First-principles data

| Crystal | Symmetry | Functional | Remark | Result |
|---|---|---|---|---|
| ordered BiBr$_{0.5}$Cl$_{2.5}$ | C2/m, no. 12 | r2SCAN+D4 | - | unit-cell volume 498.4 Å³; number of atoms in the cell 16 |
| La$_2$Se$_4$Sr | I-42d, no. 122 | DFT (r2SCAN) | - | unit-cell volume (28 atoms) 770.3 Å³ |
| PtTa$_3$ | Pm-3n, no. 223 | BEEF-vdW | - | unit-cell volume (8 atoms) 140.6 Å³ |
| Bi$_2$LiNaO$_6$ | R3, no. 146 | DFT (PBE) | - | unit-cell volume (hexagonal axes, 30 atoms) 435.9 Å³; volume per atom 14.53 Å³ |
| IO$_4$Sc$_2$Tm | P4/mmm, no. 123 | HSEsol | - | unit-cell volume 123.8 Å³; number of atoms in the cell 8 |
| Co$_4$Fe$_9$Mn$_3$ | Pmmm, no. 47 | SevenNet-l3i5 (machine-learned potential) | - | unit-cell volume (16 atoms) 181.6 Å³ |
| CsPdCr2O8 | P-3 | DFT (r2SCAN) | - | unit-cell volume (12 atoms) 196.3 Å³ |
| MnNiSn4 | P4/mmm | DFT (PBEsol) | not the ground state | unit-cell volume 121.7 Å³; number of atoms in the cell 6 |
| RuSi4P4 | P1 | DFT (r2SCAN) | - | unit-cell volume 151.4 Å³; number of atoms in the cell 9 |
| MnSbSc | P4/nmm, no. 129 | DFT (r2SCAN) | - | unit-cell volume (6 atoms) 121.4 Å³; volume per atom 20.23 Å³ |
| KPtGa2 | P21/c | r2SCAN+rVV10 | - | unit-cell volume (Z = 4) 389.1 Å³ |
| CdCsH$_4$K | Cmcm, no. 63 | DFT (r2SCAN) | - | unit-cell volume (Z = 4) 614.6 Å³; volume per atom 21.95 Å³ |
| phenacite-type trigermanium tetranitride | - | SevenNet-l3i5+D3(BJ) (machine-learned potential) | - | unit-cell volume (Z = 2) 174.6 Å³ |
| Re$_2$STe$_7$V$_2$ | P3m1, no. 156 | rVV10 | - | unit-cell volume 307.1 Å³; number of formula units Z 1 |
| AlIrMgTi | F-43m, no. 216 | vdW-DF-cx | - | unit-cell volume (Z = 4) 240.7 Å³ |
| O$_7$Si$_2$SrTi | Cmcm, no. 63 | DFT (r2SCAN) | - | unit-cell volume (44 atoms) 548.1 Å³ |
| B$_4$CCo$_{10}$Te | I422, no. 97 | MACE-MPA-0 (machine-learned potential) | - | unit-cell volume 297.4 Å³; number of atoms in the cell 32; volume per atom 9.294 Å³ |
| F$_3$InTa | P2$_1$/c, no. 14 | DFT (r2SCAN) | - | unit-cell volume (Z = 16) 1452 Å³ |
| BaF$_5$Sb | Pbcm, no. 57 | r2SCAN+rVV10 | - | unit-cell volume (Z = 4) 474.6 Å³; volume per atom 16.95 Å³ |
| BiGeO$_5$Sn | C2/c, no. 15 | r2SCAN+rVV10 | - | unit-cell volume 915.8 Å³; number of atoms in the cell 64 |
| Ba$_3$Ga$_3$Ir$_2$ | Cmcm, no. 63 | DFT (r2SCAN) | - | unit-cell volume 865.0 Å³; number of atoms in the cell 32 |
| MoP (molybdenum monophosphide) | Fm-3m, no. 225 | MS1 | - | unit-cell volume (Z = 4) 119.7 Å³ |
| BeC$_2$Sc$_2$ | I4/mmm, no. 139 | r2SCAN+rVV10 | - | unit-cell volume (Z = 2) 126.2 Å³ |
| La2Ni2GeP | P-6m2 | hybrid DFT (HSE06) | - | unit-cell volume 120.7 Å³; number of atoms in the cell 6 |